First-principles data

At the Stillinger-Weber (force field) level, HgZn2Te3 [P3m1] shows a cell volume V (6 atoms) of 180.2 Å³.
According to r2SCAN meta-GGA, Hf5TaN6 [C2/m] has a unit cell volume of 274.1 Å³ and a number of atoms in the cell of 24.
At the DFT (PBEsol) level, BaCa3O4 [C2/m] shows a volume of the unit cell of 248.7 Å³, a number of atoms in the cell of 16 and a volume per atom of 15.54 Å³.
At the r2SCAN meta-GGA level, Cs3YTa2O8 [P-3m1] shows a unit cell volume of 289.1 Å³ and a number of formula units Z of 1.
At the PET-OMat-S (machine-learned potential) level, VMoNbC3 [Imm2] shows a unit cell volume of 123.9 Å³, a number of atoms in the cell of 12 and a volume per atom of 10.32 Å³.
At the AFQMC level, zinc-blende strontium monoxide [F-43m] shows a unit-cell volume of 173.8 Å³ and a number of atoms in the cell of 8.
At the PET-OMat-S (machine-learned potential) level, ZnInAlO4 [Imma] shows a cell volume (28 atoms) of 321.9 Å³.
At the DFT (PBE) level, rutile germanium(IV) oxide [P4_2/mnm] shows a unit-cell volume of 57.82 Å³ and a number of formula units Z of 2.
At the AM05 level, GaIn3PAs3 [Pmm2] shows a cell volume of 209.5 Å³ and a number of formula units Z of 1.
According to r2SCAN+D3(BJ), Ti5SSe8Te [P3m1] has a volume of the conventional unit cell of 330.5 Å³ and a number of atoms in the cell of 15.
At the SevenNet-0 (machine-learned potential) level, Ga3Al2NP4 [Cm] shows a cell volume V of 378.5 Å³ and a number of atoms in the cell of 20.
At the r2SCAN meta-GGA level, Rh2VGa [P4/mmm] shows a unit-cell volume (Z = 1) of 54.24 Å³.